r²SCAN gives ZrNbLa$_{4}$O$_{10}$ (Amm2, orthorhombic) a cell volume of 556.8 Å³ and a number of atoms in the cell of 32. r²SCAN predicts that NbSc$_{5}$N$_{6}$ (C2/m, monoclinic) has a volume of the unit cell (Z = 2) of 267.1 Å³ and a volume per atom of 11.13 Å³. r²SCAN gives WAlBiO$_{6}$ (P31c, trigonal) a conventional cell volume of 225.2 Å³, a number of atoms in the cell of 18 and a volume per atom of 12.51 Å³. rev-vdW-DF2 gives vanadium ditelluride (P6$_{3}$mc, hexagonal) a cell volume V of 150.9 Å³, a number of atoms in the cell of 6 and a volume per atom of 25.14 Å³.